According to HSE06, CuIn in P4/mmm has a calculated band gap of 0.00 eV. According to r2SCAN, BaAu₂Al in Pnma has an interband ε2 (0.5 eV) of 63, an interband ε2 (0.75 eV) of 46, an interband ε2 (1 eV) of 38, an interband ε2 (1.25 eV) of 27, an interband ε2 (1.5 eV) of 21 and an interband ε2 (2 eV) of 14. According to r2SCAN, Cs₂Mn₃S₄ in Ibam has a shear modulus of 18 GPa and a Young's modulus of 44 GPa. According to r²SCAN+rVV10 with HSE06 band edges, Se on Zn's site in CdZnSe2 in P3m1 (in the growth that favours it most) (remark: further charges may be stable) has a formation energy with Fermi level at valence band top (charge +2) of 1.14 eV, a formation energy with Fermi level at valence band top (charge +1) of 1.05 eV, a formation energy with Fermi level at valence band top (charge 0) of 1.28 eV, a formation energy with Fermi level at valence band top (charge -1) of 2.74 eV and a formation energy with Fermi level at valence band top (charge -2) of 4.09 eV. At the r2SCAN level, GaRhMoO₆ in P4₂nm shows a volume of 10.5 Å³/atom. At the r²SCAN+rVV10 level, R-3c Al₂O₃(0001) grown on InSe monolayer (remark: this method missed its lab check) shows a static permittivity of the film's bulk crystal along the normal of 11.2 and an electronic permittivity of the film's bulk crystal along the normal of 3.08. At the r2SCAN level, Ba2LaBiO6 in P21/c shows a nearest neighbours (Bi–O) of 2.11 Å, a nearest neighbours (La–O) of 2.36 Å and a nearest neighbours (Ba–O) of 2.72 Å. According to r2SCAN, CuAg₂Zn₅ in I4/mmm has an absorption of a small sphere in water (400 to 700 nm) of 14 μm²/μm³ and an absorption of a small sphere in water (700 to 1350 nm) of 2.8 μm²/μm³. According to HSE06, Ca6IrCu5As6 in P-62m has a density of 5.42 g/cm³ and an energy above competing phases of 51 meV/atom. At the r2SCAN level, NaErO2 in R-3m shows an electron Frohlich coupling of 2.04, an electron polaron binding of 140 meV, an electron polaron mass of 0.60 m_e and a mean longitudinal polar phonon of 67 meV. At the r2SCAN level, Pt8Au in Immm shows an absorption of a small sphere in water (400 to 700 nm) of 12 μm²/μm³ and an absorption of a small sphere in water (700 to 1350 nm) of 2.0 μm²/μm³. According to r2SCAN, MgSO4 in Cmcm has a hole mass (along a) of 1.4 m_e, a hole mass (along b) of 3.2 m_e and a hole mass (along c) of 3.4 m_e.